DFT results

Task: estimate the r2SCAN+rVV10 with HSE06 band edges result for In vacancy in ZnIn2Se2S2 in P1 (site 1a at 0.5 0.49 0.0, in the growth that favours it most).
Answer: formation energy with Fermi level in mid gap 2.77 eV

Task: estimate the r2SCAN+rVV10 result for monoclinic RhLa4AsTe2 in P2/m.
Answer: states at the Fermi level 0.71 per eV per atom

Task: estimate the r²SCAN result for tetragonal ZnPt3La2P4 in P-4m2.
Answer: field gradient Vzz (La) 3.69 ×10²¹ V/m², field gradient's asymmetry (La) 0.55, quadrupole coupling size (La) 18.4 MHz, highest NQR line (La) 3.81 MHz, field gradient Vzz (Zn) -2.57 ×10²¹ V/m² and field gradient's asymmetry (Zn) 0.00

Q: What does r²SCAN give for hexagonal Fe3Ge (at 300 K) (remark: metallic, and in good metals electrons carry most of the heat; the lattice part leaves out scattering by electrons, so may be too high)?
A: The electronic thermal conductivity by Wiedemann Franz at 300 K (PBEsol) is 39 W/(m K), the lattice thermal conductivity (a) is 3.7 W/(m K), the lattice thermal conductivity (b) is 3.7 W/(m K) and the lattice thermal conductivity (c) is 6.3 W/(m K).